First-principles data

crystal, space group, theory, net magnetic moment μ [Bohr magnetons per atom]
cubic RhTlCs2F6, Fm-3m, r2SCAN, 0.00
BaNiAs, P-6m2, r²SCAN+rVV10, 0.00
monoclinic ScLiAs2O7, C2, r2SCAN, 0.00
cubic lithium hexafluoroniobate, Fm-3m, r2SCAN, 0.00
rhombohedral Sr2NaNI2, R-3m, r2SCAN, 0.00
vacancy-ordered double perovskite Cs2TeBr6, Fm-3m, HSEsol, 0.00
tetragonal NiMgSb, I4/mmm, r²SCAN+rVV10, 0.00
tetragonal Pb2MgCa3, I-42d, r2SCAN, 0.00